{"compound": "amorphous Mo₇₂Al₂₈", "method": "r2SCAN", "remark": "a learned potential made the glass; some cells are partly ordered", "specific heat capacity in the harmonic approximation at 100 K [kJ/(kg K)]": 0.177, "specific heat capacity in the harmonic approximation at 150 K [kJ/(kg K)]": 0.237, "specific heat capacity in the harmonic approximation at 200 K [kJ/(kg K)]": 0.269, "specific heat capacity in the harmonic approximation at 250 K [kJ/(kg K)]": 0.287, "specific heat capacity in the harmonic approximation at room temperature [kJ/(kg K)]": 0.297, "specific heat capacity in the harmonic approximation at 400 K [kJ/(kg K)]": 0.309}
{"compound": "amorphous 39.9Ta₂O₅–60.1ZrO₂ (mol%)", "method": "r2SCAN+rVV10", "remark": "a learned potential made the glass", "specific heat capacity in the harmonic approximation at 500 K [kJ/(kg K)]": 0.404, "specific heat capacity in the harmonic approximation at 600 K [kJ/(kg K)]": 0.419}
{"compound": "amorphous Si₀.₇₈La₀.₂₂O₁.₀₄₆N₀.₅₆₃", "method": "r2SCAN+rVV10", "remark": "a learned potential made the glass", "specific heat capacity in the harmonic approximation at 500 K [kJ/(kg K)]": 0.679, "specific heat capacity in the harmonic approximation at 600 K [kJ/(kg K)]": 0.720}
{"compound": "amorphous Hf₁₂.₅Al₂₅O₆₂.₅", "method": "r2SCAN+rVV10", "remark": "a learned potential made the glass", "specific heat capacity in the harmonic approximation at 500 K [kJ/(kg K)]": 0.546, "specific heat capacity in the harmonic approximation at 600 K [kJ/(kg K)]": 0.571}
{"compound": "amorphous Si oxynitride with 76% N", "method": "r2SCAN+rVV10", "remark": "a learned potential made the glass", "specific heat capacity in the harmonic approximation at 500 K [kJ/(kg K)]": 0.957, "specific heat capacity in the harmonic approximation at 600 K [kJ/(kg K)]": 1.03}
{"compound": "amorphous Sb₃₆As₁₄Se₅₀", "method": "r2SCAN+rVV10", "remark": "a learned potential made the glass", "specific heat capacity in the harmonic approximation at 100 K [kJ/(kg K)]": 0.201, "specific heat capacity in the harmonic approximation at 150 K [kJ/(kg K)]": 0.232, "specific heat capacity in the harmonic approximation at 200 K [kJ/(kg K)]": 0.245, "specific heat capacity in the harmonic approximation at 250 K [kJ/(kg K)]": 0.252, "specific heat capacity in the harmonic approximation at room temperature [kJ/(kg K)]": 0.256, "specific heat capacity in the harmonic approximation at 400 K [kJ/(kg K)]": 0.260}
{"compound": "amorphous Al79La14B7 oxynitride with 10% N", "method": "r2SCAN+rVV10", "remark": "a learned potential made the glass", "specific heat capacity in the harmonic approximation at 100 K [kJ/(kg K)]": 0.206, "specific heat capacity in the harmonic approximation at 150 K [kJ/(kg K)]": 0.339, "specific heat capacity in the harmonic approximation at 200 K [kJ/(kg K)]": 0.454, "specific heat capacity in the harmonic approximation at 250 K [kJ/(kg K)]": 0.548, "specific heat capacity in the harmonic approximation at room temperature [kJ/(kg K)]": 0.623, "specific heat capacity in the harmonic approximation at 400 K [kJ/(kg K)]": 0.727}
{"compound": "amorphous 29.9Al₂O₃–49.4ZrO₂–20.8HfO₂ (mol%)", "method": "r2SCAN+rVV10", "remark": "a learned potential made the glass", "specific heat capacity in the harmonic approximation at 500 K [kJ/(kg K)]": 0.575, "specific heat capacity in the harmonic approximation at 600 K [kJ/(kg K)]": 0.598}